Computed values

When BiRhY4 (P21/m, monoclinic) is calculated with r2SCAN, the DOS at EF with SOC is 0.73 per eV per atom.
We ran r2SCAN on FeNbTi3 (C2/m, monoclinic) and found that its total magnetic moment per atom is 0.0 Bohr magnetons per atom.
We ran LDA on a 2D sheet of W4NbS8Se2 (Cm, monoclinic) (layer number N = 1) and found that its average DOS within approximately ±0.2 eV of the Fermi level is 0.262 states/eV per atom.
When electron carriers in RhF3 (R-3c, rhombohedral) is calculated with HSE06 with spin–orbit coupling, the S (900 K, doping 1e+18 cm⁻³) is -859 μV/K, the S (900 K, doping 1e+19 cm⁻³) is -661 μV/K, the S (900 K, doping 1e+20 cm⁻³) is -462 μV/K and the S (900 K, doping 1e+21 cm⁻³) is -265 μV/K.
When a slab model of the (010) surface of ZnBeSe2 (t_film ≈ 8 Å, surface ∥ parent {110}_cubic, outermost Se → Te) is calculated with HSE12s, the computed energy gap is 2.0 eV.
We ran r2SCAN on CoIr2Ga4 (R-3m) and found that its magnetisation μ0M is 0.12 T and its degree of spin polarisation at the Fermi energy is -44 %.
When LiMnGaF6 (P-31c) is calculated with r2SCAN+U shifted to the HSE06 gap, the n∞ is 1.47, the ion-clamped dielectric constant is 2.16, the refractive index n (λ = 589 nm) is 1.48, the long-wavelength Δn is 0.007, the Δn(589 nm) is 0.007 and the constringence is 88.
When Te(I) in Re6Se7I4 (R3c, rhombohedral) (Wyckoff 6a, (x, y, z) = (0, 0, 0.14), μi fixed by the compound's decomposition products) is calculated with r2SCAN+rVV10 with HSE06 band edges (remark: further charges may be stable), the E_f(q = 0, EF = E_VBM) is 0.23 eV and the E_f(q = -1, EF = E_VBM) is 0.97 eV.
When zincblende BeO is calculated with r2SCAN, the C11 is 364 GPa, the C12 is 156 GPa and the C44 is 227 GPa.
When TcRb2H9 (P-62m, hexagonal) is calculated with r2SCAN with spin–orbit coupling, the hole-band spin splitting is 6 meV and the conduction-band spin splitting is 0.00 meV.
We ran r2SCAN shifted to the HSE06 gap on EuKCs2F6 (P-1, triclinic) and found that its direct absorption edge (α = 1 μm⁻¹) is 7.32 eV, its computed optical absorption onset relative to Eg is 2.03 eV, its direct absorption edge (α = 10 μm⁻¹) is 8.36 eV, its absorption coefficient at 589 nm from direct transitions is 0.00 per μm and its theoretical maximum power conversion efficiency of a 0.5 μm thick solar cell from direct absorption is 0.0 %.
We ran r2SCAN on ZnAuSrGe2 (I-4m2, tetragonal) and found that its Au 5d PDOS per atom integrated over occupied states is 9.7, its Au 5d-band center vs. EF (occupied states) is -5.17 eV, its Zn 3d PDOS per atom integrated over occupied states is 10, its Zn 3d-band center vs. EF (occupied states) is -7.76 eV, its Ge 4s PDOS per atom integrated over occupied states is 1.6 and its Ge 4s-band center vs. EF (occupied states) is -8.90 eV.
We ran r2SCAN on Zn4Au2Ag5 (C2/m, monoclinic) and found that its L* is 89, its CIELAB a* is 5, its CIE 1976 b* coordinate is 8 and its CIELAB chroma is 9.
When PdSO3 (P21/m, monoclinic) is calculated with r2SCAN+rVV10, the K0 is 49 GPa.
When Ni3Gd2 (Cmce, orthorhombic) is calculated with r2SCAN, the maximum local magnetic moment is 7.16 μ_B, the magnetisation μ0M is 1.95 T, the modulus of the electron spin polarization P(EF) is 5 % and the energetic preference for ferromagnetism over the lowest-lying alternative ordering is 17 meV per magnetic atom.
We ran r2SCAN with spin–orbit coupling on Ca4GeP4 (P42/nmc, tetragonal) (remark: The undoped crystal's own electrons and holes change the coefficient by 10 μV/K or more up to 10¹⁹ per cm³ at 600 K and up to 10²⁰ at 900 K, and the second set's often at heavier doping and lower temperature too. Those values, of which some even have their sign reversed, hang on the gap, and on giving electrons and holes the same relaxation time. r2SCAN usually makes a gap too narrow. HSE06 gives these bands a gap of 0.79 eV) and found that its 300 K conductivity-to-relaxation-time ratio (undoped) is 0.00067 ×10¹⁸ per Ω m s, its 600 K conductivity-to-relaxation-time ratio (undoped) is 0.10 ×10¹⁸ per Ω m s and its 900 K conductivity-to-relaxation-time ratio (undoped) is 0.70 ×10¹⁸ per Ω m s.
When Mo3Rh2Ni (P-6m2) is calculated with HSE06, the lowest zone-center optical phonon frequency (negative if imaginary) is 68.91 cm-1.
We ran r2SCAN on the (10-12) surface of SrCa2O3 (P-3m1) and found that its E_vac − E_VBM is 4.0 eV.
We ran PBEsol on Ca4H6BrCl (C2/m) (+1.5% biaxial strain in the (010) plane, other dimensions held) and found that its lowest zone-center optical phonon frequency (negative if imaginary) is 92.89 cm-1, its one-third of the trace of the high-frequency dielectric tensor is 4.974 and its zero-frequency electronic refractive index (directional average) is 2.230.
We ran r2SCAN with spin–orbit coupling on Al2CoMn (P4/mmm, tetragonal) and found that its orbital moment μL of Co for spins parallel to the c axis is 0.006 μ_B and its cobalt orbital moment m_orb for S ∥ a is 0.003 μ_B.
When CrSbTe (P213, cubic) is calculated with r2SCAN (remark: without LO-TO splitting), the highest-frequency Γ mode without LO–TO splitting is 230 cm-1.
When a (101)-oriented YSb3Se6 surface (P21/m, monoclinic) is calculated with r2SCAN+rVV10 (remark: perhaps lowered by a distortion), the γ_surf is 0.3 J/m2.
When Zr2MoAl (P4/mmm) is calculated with r2SCAN, the Zr 4d contribution to N(EF) in states per eV per Zr atom is 0.45, the Mo 4d contribution to N(EF) in states per eV per Mo atom is 0.85 and the Al 3p contribution to N(EF) in states per eV per Al atom is 0.35.
When AlRhFeTi (F-43m, cubic) (temperature: 300, bands: hse06, carriers: electrons, doping: 19) is calculated with strained cells' levels (r2SCAN, without spin-orbit coupling), the deformation potential Ξ of the conduction band is 1.9 eV.
We ran r2SCAN on PdLaSbO6 (P312, trigonal) and found that its √⟨u_c²⟩ of O at 298 K is 0.091 Å and its r.m.s. amplitude of thermal vibration of O transverse to the c-axis at T = 298 K is 0.085 Å.
When Al2AgPtLa (P4/nmm, tetragonal) is calculated with r2SCAN, the intraband plasma frequency Ωp is 4.5 eV, the rms Fermi velocity is 0.52 ×10⁶ m/s, the logarithmic average phonon frequency ω_log is 10 meV, the Allen–Dynes root-mean-square phonon frequency ω2 is 16 meV, the λ⟨ω²⟩ is 150 meV² and the λ-weighted median phonon energy is 9.9 meV.
When ZnRhZr6 (R-3, rhombohedral) is calculated with r2SCAN, the minimum Zr–Zr interatomic distance is 2.72 Å, the minimum Zr–Rh interatomic distance is 2.82 Å and the minimum Zr–Zn interatomic distance is 3.02 Å.
We ran r2SCAN+rVV10 on GdCeH2Br4 (P-6m2, hexagonal) and found that its in-plane (ab) hole effective mass is 15 m_e.
When GaNaK2As2 (Ibam, orthorhombic) is calculated with r2SCAN with spin–orbit coupling, the 900 K conductivity-to-relaxation-time ratio (undoped) is 0.0013 ×10¹⁸ per Ω m s.
When SrV(PO4)2 (P-1) is calculated with HSE06, the computed Eg (direct) is 3.26 eV.
We ran r2SCAN+rVV10 shifted to the HSE06 gap on C5H5N5O2 (P-1) and found that its n∞ is 2.02, its ion-clamped dielectric constant is 4.09, its refractive index n (λ = 589 nm) is 2.37, its long-wavelength Δn is 1.010, its Δn(589 nm) is 1.623 and its direct absorption edge (α = 1 μm⁻¹) is 2.44 eV.
When Pt3Au5 (Cmmm) is calculated with r2SCAN, the imaginary part of the interband dielectric function at 3 eV is 11 and the imaginary part of the interband dielectric function at 5 eV is 5.2.